Computed values

Mn2FePtNi4 (space group Pmm2) by MACE-MPA-0 (machine-learned potential) -> unit cell volume (Z = 1) 98.02 Å³, volume per atom 12.25 Å³
Cu16ZnGa15Se16S15At (space group P1) by r2SCANh -> unit cell volume 1310 Å³, number of formula units Z 1
ScRhPdSn (space group F-43m) by r2SCAN meta-GGA -> unit cell volume 271.2 Å³, number of atoms in the cell 16
LuInN2 (space group P4/mmm) by PBEsol+D3(BJ) -> unit cell volume (Z = 1) 50.70 Å³
Hf4CoP (space group I422) by PET-OMat-S (machine-learned potential) -> unit cell volume (Z = 2) 215.0 Å³
Ti9N (space group P-3m1) by r2SCAN meta-GGA -> unit cell volume 316.8 Å³, number of formula units Z 2
Li4NCl (space group R-3m) by GGA-PBEsol -> unit cell volume (hexagonal axes) 221.7 Å³, number of formula units Z 3
alpha-TiAu by r2SCAN0 -> unit cell volume (Z = 2) 66.20 Å³